Simulation summary

CsRb<sub>2</sub>Ir<sub>3</sub>S<sub>6</sub> (Cm), ε<sub>biax</sub> = -2% in the (001) plane by r2SCAN => frequency of the lowest Γ-point optical mode (negative values denote imaginary frequencies) 69.98 cm^-1
InGa3N4 (I-42m) by r2SCAN => frequency of the lowest Γ-point optical mode (negative values denote imaginary frequencies) 164.0 cm^-1, orientationally averaged electronic relative permittivity ε<sub>r</sub>,∞ 6.115, orientationally averaged refractive index in the long-wavelength limit 2.473
D022 vanadium trialuminide, ε<sub>biax</sub> = +0.5% in the (110) plane by PBEsol => frequency of the lowest Γ-point optical mode (negative values denote imaginary frequencies) 217.3 cm^-1
Al<sub>2</sub>In (C2/m) by HSE06 => frequency of the lowest Γ-point optical mode (negative values denote imaginary frequencies) 62.20 cm^-1
IrRhZnAl (F-43m), -2.4% biaxial strain in the (110) plane by PBEsol => frequency of the lowest Γ-point optical mode (negative values denote imaginary frequencies) 174.3 cm^-1
MoN<sub>2</sub>F<sub>4</sub> (P-1), uniaxial strain ∥ [100]: -1.6% by rVV10 => frequency of the lowest Γ-point optical mode (negative values denote imaginary frequencies) 28.68 cm^-1
double perovskite strontium aluminum tantalate (Fm-3m) by HSE06 => frequency of the lowest Γ-point optical mode (negative values denote imaginary frequencies) 44.20 cm^-1
HfZr<sub>4</sub>Zn<sub>3</sub> (P4/mmm) by PET-OMat-S (machine-learned potential) => frequency of the lowest Γ-point optical mode (negative values denote imaginary frequencies) 60.11 cm^-1
In2Al4P3Sb3 (P3m1), -2% biaxial strain in the (11-20) plane by r2SCAN => frequency of the lowest Γ-point optical mode (negative values denote imaginary frequencies) 25.81 cm^-1
Mg<sub>2</sub>ScNbO<sub>6</sub> (Fm-3m) by PBEsol => frequency of the lowest Γ-point optical mode (negative values denote imaginary frequencies) -306.5 cm^-1, optical anisotropy Δn (n<sub>e</sub> − n<sub>o</sub>) 0.000
Sr<sub>3</sub>Ti<sub>2</sub>ZrO<sub>9</sub> (P-3m1), ε<sub>biax</sub> = +2.4% in the (0001) plane by r2SCAN => frequency of the lowest Γ-point optical mode (negative values denote imaginary frequencies) -105.9 cm^-1, orientationally averaged electronic relative permittivity ε<sub>r</sub>,∞ 5.108, orientationally averaged refractive index in the long-wavelength limit 2.260, optical anisotropy Δn (n<sub>e</sub> − n<sub>o</sub>) -0.036
scandium dioxide (ScO<sub>2</sub>) (C2/m), uniaxial strain ∥ [100]: +1.5% by HSE06 => frequency of the lowest Γ-point optical mode (negative values denote imaginary frequencies) 203.6 cm^-1
BaPdO3 (P6322), on the lattice of CaPdO3 by r2SCAN+D3(BJ) => frequency of the lowest Γ-point optical mode (negative values denote imaginary frequencies) -193.9 cm^-1, orientationally averaged electronic relative permittivity ε<sub>r</sub>,∞ 5.837, orientationally averaged refractive index in the long-wavelength limit 2.416, optical anisotropy Δn (n<sub>e</sub> − n<sub>o</sub>) 0.674
LaMnIn<sub>5</sub> (P4/mmm) by PET-OMat-S (machine-learned potential) => frequency of the lowest Γ-point optical mode (negative values denote imaginary frequencies) 54.05 cm^-1
CaSc2ZrO6 (R3), at 7.5 GPa by PBEsol => frequency of the lowest Γ-point optical mode (negative values denote imaginary frequencies) 184.3 cm^-1, orientationally averaged electronic relative permittivity ε<sub>r</sub>,∞ 4.589, orientationally averaged refractive index in the long-wavelength limit 2.142, optical anisotropy Δn (n<sub>e</sub> − n<sub>o</sub>) -0.082
CdTl<sub>4</sub>Sb<sub>4</sub>Se (R3m) by vdW-DF2 => frequency of the lowest Γ-point optical mode (negative values denote imaginary frequencies) 15.20 cm^-1
HfCo<sub>2</sub>Cu (P4/mmm), lattice parameters set to HfRh<sub>2</sub>Cu values by r2SCAN => frequency of the lowest Γ-point optical mode (negative values denote imaginary frequencies) 118.6 cm^-1
Hf<sub>4</sub>AlSiC<sub>2</sub> (P-6m2) by PBEsol => frequency of the lowest Γ-point optical mode (negative values denote imaginary frequencies) 59.12 cm^-1, phonon contribution to the basal-plane electrical resistivity at 300 K 22.91 μΩ cm, c-axis resistivity due to electron-phonon scattering at 300 K 32.51 μΩ cm, electron-phonon coupling strength λ 0.375, electron mean free path λ (300 K) 7.223 nm
Cd3Mg2S4Te (R3m) by PBEsol => frequency of the lowest Γ-point optical mode (negative values denote imaginary frequencies) 26.83 cm^-1, isotropic average of the lattice thermal conductivity tensor at 300 K 5.936 W/(m·K), 300 K lattice thermal conductivity (LTC) transverse to the c axis 7.334 W/(m·K), average lattice thermal conductivity of the isotopically pure crystal at 300 K 6.112 W/(m·K)
Ca<sub>2</sub>Rh<sub>3</sub>Zn (R-3m) by PBEsol => frequency of the lowest Γ-point optical mode (negative values denote imaginary frequencies) 91.19 cm^-1, phonon contribution to the basal-plane electrical resistivity at 300 K 38.93 μΩ cm, c-axis resistivity due to electron-phonon scattering at 300 K 79.56 μΩ cm, electron-phonon coupling strength λ 0.450, electron mean free path λ (300 K) 4.662 nm
PbPtO4 (#109), on the lattice of SnPtO4 by PBEsol => frequency of the lowest Γ-point optical mode (negative values denote imaginary frequencies) -164.7 cm^-1
BaSc<sub>2</sub>Mg (Fm-3m) by PET-OMat-S (machine-learned potential) => frequency of the lowest Γ-point optical mode (negative values denote imaginary frequencies) 98.27 cm^-1
PdAu2Sn4 (R-3m) by r2SCAN => frequency of the lowest Γ-point optical mode (negative values denote imaginary frequencies) 19.75 cm^-1
TiNBr (R-3m), -3% uniaxial strain along [11-20] by optB88-vdW => frequency of the lowest Γ-point optical mode (negative values denote imaginary frequencies) 78.84 cm^-1